Au1 B1 Pd4 in C2/c, no. 15 was studied in r2SCAN, where its D(E_F) with spin-orbit interaction equals 0.31 per eV per atom.